Computed values

* Ag2CdSnSe2S2 [No. 5]: r2SCAN+rVV10 and r2SCAN largest shear thickness coupling k2 5.0 %, largest clamped film e31f 0.39 C/m², largest harvesting figure 1.5 GPa
* ZnInGaSe2S2 [P1]: r²SCAN largest shear thickness coupling k2 1.6 %, largest clamped film e31f 0.21 C/m², largest harvesting figure 0.5 GPa
* CuGa5S8 [P-42m]: r²SCAN largest shear thickness coupling k2 0.4 %, largest clamped film e31f 0.12 C/m², largest harvesting figure 0.17 GPa
* CsLaP4O12 [No. 4]: r²SCAN largest shear thickness coupling k2 0.7 %, largest clamped film e31f 0.16 C/m², largest harvesting figure 0.46 GPa
* Ba3(BO3)(PO4) [No. 186]: r²SCAN largest shear thickness coupling k2 0.0 %, largest clamped film e31f 0.13 C/m², largest harvesting figure 0.2 GPa
* C4H6CuO5 [Pmn21]: r2SCAN+rVV10 and HSE06 largest shear thickness coupling k2 4.6 %, largest clamped film e31f 0.11 C/m², largest harvesting figure 0.34 GPa
* MoOF [No. 156]: r2SCAN+U+rVV10 and HSE06 largest shear thickness coupling k2 2.1 %, largest clamped film e31f 0.29 C/m², largest harvesting figure 0.98 GPa
* bismuth magnesium titanate (Bi2MgTiO6) [No. 1]: r²SCAN largest shear thickness coupling k2 36.2 %, largest clamped film e31f 3.12 C/m², largest harvesting figure 23.6 GPa
* Sb2Te2Se [No. 160]: r2SCAN+rVV10 and r2SCAN largest shear thickness coupling k2 5.6 %, largest clamped film e31f 2.87 C/m², largest harvesting figure 3.2 GPa
* Ag3NbS4 [No. 215]: r2SCAN+rVV10 and r2SCAN largest shear thickness coupling k2 0.3 %, largest clamped film e31f 0.05 C/m², largest harvesting figure 0.06 GPa
* CuAl3Se5 [P1]: r²SCAN largest shear thickness coupling k2 0.5 %, largest clamped film e31f 0.13 C/m², largest harvesting figure 0.23 GPa
* KLaSiS4 [No. 4]: r2SCAN+rVV10 and r2SCAN largest shear thickness coupling k2 6.6 %, largest clamped film e31f 0.41 C/m², largest harvesting figure 2.0 GPa